At the LDA level, orthorhombic strontium stannate [Pnma] (sheared by +1.8% between the [001] and [010] axes) shows a calculated band gap of 1.84 eV. Experimentally, SrSnO3 (Pnma) has an optical gap of 3.88 eV (298 K, direct allowed, undoped sample, UV-visible absorption).
According to HSE06, Sc4IrAu2Zn [R-3m] has a calculated band gap of 0.00 eV.
According to HSE06, Al3InP2As2 [Cm] has a calculated band gap of 2.14 eV.
At the MS-PBEl level, La4SiSeS2 [P2/m] (at the lattice parameters of Y4SiSeS2) shows a calculated band gap of 0.00 eV.